When La₃SbS₅Cl₂ [Cc, No. 9] is calculated with r2SCAN+rVV10, the average Bader volume per La atom is 20.6 Å^3, the average Bader volume per Sb atom is 21.1 Å^3, the average Bader volume per S atom is 27.4 Å^3 and the average Bader volume per Cl atom is 29.2 Å^3.